Simulation summary

With strained cells' levels (r2SCAN, without spin-orbit coupling), we obtain for BeLi₆O₄ [Pban] (temperature: 300, bands: hse06, carriers: holes, doping: 19) a holes' deformation potential of 2.3 eV. Calculations on ErTlTe₂ [R3̄m] (temperature: 600, carriers: holes, doping: 19) with r²SCAN (remark: 4f levels left out) yield a holes' deformation potential of 3.4 eV. With r²SCAN, we obtain for tetragonal lead titanium oxide (temperature: 300, carriers: holes, doping: 19) a holes' deformation potential of 2.6 eV and an electronic permittivity, as AMSET was given it of 6.4. Calculations on indium antimonate (InSbO₄) [I4₁md] (temperature: 300, bands: hse06, carriers: holes, doping: 19) with strained cells' levels (r2SCAN, without spin-orbit coupling) yield a holes' deformation potential of 0.8 eV. Calculations on CaLi₄SeS₂ [R3̄m] (temperature: 300, bands: hse06, carriers: holes, doping: 19) with strained cells' levels (r2SCAN, without spin-orbit coupling) yield a holes' deformation potential of 2.8 eV. Calculations on In3AsTe3 [R3m] (temperature: 300, bands: hse06, carriers: holes, doping: 19) with strained cells' levels (r2SCAN, without spin-orbit coupling) yield a holes' deformation potential of 1.9 eV. Calculations on Ca₂Li₂Se₃ [R3̄m] (temperature: 300, bands: hse06, carriers: holes, doping: 19) with strained cells' levels (r2SCAN, without spin-orbit coupling) yield a holes' deformation potential of 2.4 eV.